ordered RuTe<sub>0.25</sub>Se<sub>1.75</sub> [#146] by r2SCAN+rVV10 → energy above competing phases 23 meV/atom